Computed values

[r2SCAN meta-GGA] Cu-Zr-In compound Cu2ZrIn (Fm-3m, #225), (111) surface plane, outermost layer Cu, subsurface Zr: work function = 4.93 eV
[optB88-vdW] Rh-Pd compound RhPd (P3m1, #156), (11-20) surface plane, 8.1 Å thick: work function = 5.02 eV
[r2SCAN meta-GGA] Co-Pd compound CoPd7 (I4/mmm, #139), (101) surface plane, outermost layer Pd, subsurface Pd, Pd, Pd, Pd and Co: work function = 4.88 eV
[r²SCAN+SOC] Sc-Rh-Pt compound Sc3Rh2Pt (P4/mmm, #123), (101) surface plane, 9.1 Å thick: work function = 3.27 eV
[DFT (PBEsol)] titanium silicide Ti3Si (P42/n, #86), (101) surface plane: work function = 3.85 eV
[r2SCAN meta-GGA] TmIr3B2 (P6/mmm), (0001) surface, ending in TmB2 over 3 Ir: work function = 3.10 eV
[r2SCAN meta-GGA] Mn-Pd-Sn compound Mn2Pd7Sn3 (I4/mmm, #139), (101) surface plane: work function = 4.48 eV
[r2SCAN meta-GGA] ZrGaGe (I41/amd), (001) surface: work function = 4.02 eV
[DFT (PBEsol)] manganese bismuth oxide MnBiO4 (Cmmm, #65), (010) surface plane, 13.5 Å thick: work function = 5.67 eV
[DFT (PBEsol)] Pt7Ag5 (P2/m), (100) surface, 5.9 Å film: work function = 5.31 eV
[r2SCAN meta-GGA] SrIrTeO6 (P312), (10-11) surface, ending in 2 O over Ir: work function = 4.76 eV
[DFT-LDA] TaSn3S4Se4 (Pm, #6), isolated sheet, 2 layers thick: work function = 5.75 eV
[r2SCAN meta-GGA] TaMoS2Te2 (Pm, #6), isolated sheet, 3 layers thick (remark: doubtful): work function = 4.93 eV
[r2SCAN meta-GGA] scandium carbide Sc4C (P-3m1, #164), (10-12) surface plane, outermost layer Sc, subsurface Sc, Sc and Sc: work function = 3.09 eV
[DFT (PBEsol)] Li2Ag (P6/mmm), (21-30) surface: work function = 3.19 eV
[r2SCAN meta-GGA] Zr2Ru3Sb2 (R3m), (01-12) surface, ending in Ru over 2 Zr: work function = 3.80 eV
[r2SCAN meta-GGA] Hf-Cd compound Hf2Cd (I4/mmm, #139), (101) surface plane, outermost layer a half-occupied layer of Cd, subsurface Hf: work function = 3.89 eV
[r2SCAN meta-GGA] NiAs-type CuSn (10-11) surface, outermost layer Sn, subsurface Cu: work function = 4.40 eV
[r2SCAN meta-GGA] La-Tl compound La5Tl3 (I4/mcm, #140), (101) surface plane, outermost layer La, subsurface Tl: work function = 3.07 eV
[v2-sregTM] tantalum vanadium carbide Ta3V2C5, (100)-oriented slab, ~9 Å thick ({211} of the parent cubic lattice), outermost Ta replaced by W: work function = 4.57 eV
[r2SCAN meta-GGA] Fe6Ge2P (10-10) surface (P-62m, #189), 16.4 Å thick: work function = 4.56 eV
[HSE06 hybrid DFT] magnesium nickel indium germanide Mg3NiIn3Ge2 (P-62m, #189), (10-10) surface plane, 6.3 Å thick: work function = 4.25 eV
[r2SCAN meta-GGA] chromium palladium nitride Cr3PdN (P-4m2, #115), (100) surface plane, outermost layer Cr2N, subsurface CrPd: work function = 4.01 eV
[DFT-LDA] ordered Ba0.8Sr0.2Zn (101) surface (P4/mmm, #123), 11.6 Å thick: work function = 1.78 eV